We ran DFT (r2SCAN) on tetragonal NaPtGa<sub>2</sub>Al<sub>4</sub> (space group P4/mmm) and found that its intrinsic (phonon-limited) resistivity along the easy transport direction at 300 K is 10.17 μΩ cm, its ratio of the largest to the smallest principal resistivity is 1.82, its ρ<sub>ph</sub>(77 K) from Ziman's formula with r2SCAN is 1.59 μΩ cm, its phonon-limited temperature coefficient of resistivity α (r2SCAN, 300 K) is 0.382 % per K, its τ<sub>Drude</sub> (300 K, r2SCAN) is 13.2 fs and its ħω_p (r²SCAN) is 5.55 eV.